{"formula": "MnCoGe", "sg": "Pnma, #62", "case": "neutral Mn vacancy defect (Vac_Mn), μ_Mn at the Mn-rich limit", "xc": "r²SCAN", "energy of formation with atoms fixed at their unrelaxed positions [eV]": 2.04}
{"formula": "La2Ag2O5", "sg": "C2/m, #12", "case": "neutral Ag vacancy defect (Vac_Ag), μ_Ag at the Ag-rich limit", "xc": "r²SCAN", "energy of formation with atoms fixed at their unrelaxed positions [eV]": 1.80, "net magnetic moment change Δμ [Bohr magnetons]": 0.0}
{"formula": "α-AgGaO2", "sg": "R-3m, #166", "case": "neutral Ag vacancy defect (Vac_Ag), μ_Ag at the Ag-rich limit", "xc": "r²SCAN", "energy of formation with atoms fixed at their unrelaxed positions [eV]": 1.74}
{"formula": "L12 TaRh3", "sg": "Pm-3m, #221", "case": "neutral Ta vacancy defect (Vac_Ta), μ_Ta at the Ta-rich limit", "xc": "r²SCAN", "energy of formation with atoms fixed at their unrelaxed positions [eV]": 4.79, "net magnetic moment change Δμ [Bohr magnetons]": 0.0}